DFT results

According to r2SCAN meta-GGA, cubic Rh8Dy3Sb4 (Fm-3m) has a volume of the unit cell of 2154 Å³, a number of atoms in the cell of 120 and a volume per atom of 17.95 Å³.
According to DFT (PBEsol), trigonal GeSi14C (P3m1) has a volume of the unit cell (16 atoms) of 303.2 Å³ and a volume per atom of 18.95 Å³.
At the r2SCAN meta-GGA level, monoclinic GaAcLi2Se3S (Cm) shows a volume of the unit cell of 373.0 Å³ and a number of atoms in the cell of 16.
According to r2SCAN meta-GGA, trigonal AlYbLiCl6 (P-31c) has a volume of the unit cell (18 atoms) of 402.5 Å³.
At the r2SCAN+U level, CdCoPu2O8 (Cmmm) shows a volume of the unit cell (24 atoms) of 312.5 Å³.
At the r2SCAN+rVV10 level, trigonal Sn2Pb2S3I2 (P-3m1) shows a volume of the unit cell of 269.9 Å³ and a number of atoms in the cell of 9.
At the r2SCAN+rVV10 level, orthorhombic TaSiC2 (Pmm2) shows a volume of the unit cell (4 atoms) of 46.14 Å³.
According to PET-OMat-S+D3(BJ) (machine-learned potential), tetragonal SrRbSb (P4/nmm) has a volume of the unit cell (6 atoms) of 265.5 Å³.
According to SevenNet-0 (machine-learned potential), μ-Ni6Nb7 has a volume of the unit cell (hexagonal axes) of 574.0 Å³ and a number of formula units Z of 3.
At the r2SCAN meta-GGA level, rhombohedral TaFr2Te3O12 (R-3m) shows a volume of the unit cell (hexagonal axes, Z = 3) of 841.9 Å³ and a volume per atom of 15.59 Å³.
At the HSE06 hybrid DFT level, monoclinic AgBSe2 (C2/m) shows a volume of the unit cell (Z = 4) of 331.4 Å³.
According to DFT (PBE), monoclinic LaCaAsTe (P2_1/m) has a volume of the unit cell (Z = 2) of 250.2 Å³.
According to r2SCAN meta-GGA, monoclinic Hf8C2O (C2/m) has a volume of the unit cell (Z = 2) of 380.6 Å³.
At the B3LYP level, monoclinic Mg2BN2Cl (C2/c) shows a volume of the unit cell (Z = 4) of 365.8 Å³.
According to r2SCAN meta-GGA, Rb2Te2S (Cc) has a volume of the unit cell of 760.6 Å³ and a number of formula units Z of 4.
At the r2SCAN meta-GGA level, rhombohedral AlInO3 (R3m) shows a volume of the unit cell (hexagonal axes, 15 atoms) of 163.4 Å³.
According to PET-OMat-S (machine-learned potential), cubic PbFCl (F-43m) has a volume of the unit cell of 288.8 Å³ and a number of formula units Z of 4.
According to r2SCAN meta-GGA, MoPt5 (P2/m) has a volume of the unit cell (Z = 1) of 91.57 Å³.
According to r2SCAN meta-GGA, Ba6Cu2Zn (Immm) has a volume of the unit cell of 1488 Å³, a number of formula units Z of 4 and a volume per atom of 41.32 Å³.
At the EAM (force field) level, Ag2Al (C2/m) shows a volume of the unit cell (12 atoms) of 203.5 Å³ and a volume per atom of 16.96 Å³.
At the DFT (PBEsol) level, tetragonal Ta5Se4 (I4/m) shows a volume of the unit cell of 326.4 Å³ and a number of atoms in the cell of 18.
According to r2SCAN meta-GGA, Ag2SnBi (P4/mmm) has a volume of the unit cell (4 atoms) of 93.24 Å³ and a volume per atom of 23.31 Å³.
At the r2SCAN meta-GGA level, tetragonal ZrNi2S4 (I4_1/a) shows a volume of the unit cell (28 atoms) of 460.0 Å³.
At the DFT (PBEsol) level, Li9P2N (R-3m) shows a volume of the unit cell (hexagonal axes) of 585.8 Å³ and a number of atoms in the cell of 36.